DFT results

| Formula | Symmetry | Functional | Result |
|---|---|---|---|
| LiNaO6Ta2 | Cmmm | MACE-MPA-0+D3(BJ) (machine-learned potential) | volume of the conventional unit cell 234.6 Å³; number of formula units Z 2 |
| LiSn3Ti6Zn2 | C2/m | SG4 | volume of the conventional unit cell (Z = 2) 402.6 Å³ |